Compound; Symmetry; Method; Result
BOF; I-4, #82; r2SCAN0; cell volume (24 atoms) 352.6 Å³
K2Li2HfSe4; C2/m, #12; PET-MAD-S 1.6 (machine-learned potential); cell volume (18 atoms) 435.1 Å³
GaIn3As4; R3m, #160; MACE-MPA-0 (machine-learned potential); "cell volume (hexagonal axes) 679.6 Å³; number of formula units Z 3; volume per atom 28.32 Å³"
chalcopyrite CdSnAs2; -; DFT-PBEsol; "cell volume (Z = 4) 448.3 Å³; volume per atom 28.02 Å³"
Hf2Te5; P21/m, #11; DFT-r2SCAN; cell volume (14 atoms) 448.0 Å³
Mo3Sb5Te2; I4/mmm, #139; r2SCAN+rVV10; "cell volume 882.0 Å³; number of formula units Z 4"
AlNbO4; P-1, #2; MACE-MPA-0 (machine-learned potential); "cell volume (24 atoms) 309.1 Å³; volume per atom 12.88 Å³"
Ti2VC3; P4/mmm, #123; r2SCAN+SOC; cell volume (Z = 2) 116.3 Å³